{"compound": "YSb3S6", "space_group": "P21/m", "method": "r2SCAN+rVV10 and r2SCAN", "electron Frohlich coupling": 1.48, "electron polaron binding [meV]": 37, "electron polaron mass [m_e]": 0.70, "hole Frohlich coupling": 1.91, "hole polaron binding [meV]": 48, "hole polaron mass [m_e]": 1.3}
{"compound": "AgCuIn2S4", "space_group": "I-42m", "method": "r2SCAN", "electron Frohlich coupling": 0.196, "electron polaron binding [meV]": 6.6, "electron polaron mass [m_e]": 0.090, "hole Frohlich coupling": 0.539, "hole polaron binding [meV]": 18, "mean longitudinal polar phonon [meV]": 33}
{"compound": "InB3O6", "space_group": "C2", "method": "r2SCAN", "electron Frohlich coupling": 2.24, "electron polaron binding [meV]": 171, "electron polaron mass [m_e]": 0.95, "hole Frohlich coupling": 5.01, "hole polaron binding [meV]": 396, "hole polaron mass [m_e]": 12}
{"compound": "Mg7SiN6", "space_group": "Ibam", "method": "r2SCAN", "electron Frohlich coupling": 0.928, "electron polaron binding [meV]": 72, "electron polaron mass [m_e]": 0.33, "hole Frohlich coupling": 1.97, "hole polaron binding [meV]": 154, "hole polaron mass [m_e]": 1.8}
{"compound": "CrY2O6", "space_group": "I-42m", "method": "r2SCAN", "electron Frohlich coupling": 3.47, "electron polaron binding [meV]": 212, "electron polaron mass [m_e]": 3.7, "hole Frohlich coupling": 5.04, "hole polaron binding [meV]": 318, "mean longitudinal polar phonon [meV]": 58}
{"compound": "CuTmS2", "space_group": "Pnma", "method": "r2SCAN", "electron Frohlich coupling": 1.37, "electron polaron binding [meV]": 46, "electron polaron mass [m_e]": 0.96, "hole Frohlich coupling": 1.40, "hole polaron binding [meV]": 47, "hole polaron mass [m_e]": 1.1}
{"compound": "Ga2Si2O7", "space_group": "C2/m", "method": "r2SCAN", "electron Frohlich coupling": 2.13, "electron polaron binding [meV]": 149, "electron polaron mass [m_e]": 0.60, "mean longitudinal polar phonon [meV]": 68}
{"compound": "astrakhanite-type Na2Cd(SO4)2·4H2O", "method": "r2SCAN", "electron Frohlich coupling": 4.09, "electron polaron binding [meV]": 197, "electron polaron mass [m_e]": 1.5, "mean longitudinal polar phonon [meV]": 45}